{"compound": "diamond cubic Si", "space_group": "Fd-3m", "system": "B–Si complex (B(Si)–Si(i))", "method": "r²SCAN", "transition level above valence band (+1/-1) [eV]": 0.65}
{"compound": "monoclinic BaAsSe3", "space_group": "P2_1/c", "method": "r2SCAN+rVV10", "isochoric specific heat at 298 K [J/(g K)]": 0.265}